When monoclinic C₉H₁₇NO₄ [P2₁] is calculated with r²SCAN+rVV10, the principal EFG component V_zz at the N site is -9.39 ×10²¹ V/m², the quadrupole asymmetry parameter for nitrogen is 0.02, the magnitude of e²qQ/h at the N site is 4.64 MHz and the N NQR frequency ν_NQR (highest line) is 3.50 MHz.
When a native Cd interstitial in orthorhombic NaCdAs [Pnma] (optimal growth conditions for forming the defect) is calculated with r²SCAN with HSE06 band edges (remark: further charges may be stable), the formation energy in the +2 charge state with the Fermi level at the valence band maximum is 0.99 eV, the formation energy in the +1 charge state with the Fermi level at the valence band maximum is 1.22 eV and the formation energy in the 0 charge state with the Fermi level at the valence band maximum is 1.45 eV.
We ran r²SCAN with HSE06 band edges on C on O's site in AuAsO4 [C2/c] (site 8f at 0.02 0.23 0.07, in equilibrium with the phases into which the crystal would decompose) (remark: further charges may be stable) and found that its formation energy in the +2 charge state with the Fermi level at the valence band maximum is 3.98 eV, its formation energy in the +1 charge state with the Fermi level at the valence band maximum is 4.76 eV and its formation energy in the 0 charge state with the Fermi level at the valence band maximum is 5.50 eV.
When the (101) face of tetragonal BaSrHf₂O₆ [I-42m] (top layer half a plane of BaO, then O, from the bulk band edges) is calculated with DFT-r2SCAN, the surface electron affinity (EA) is 1.7 eV.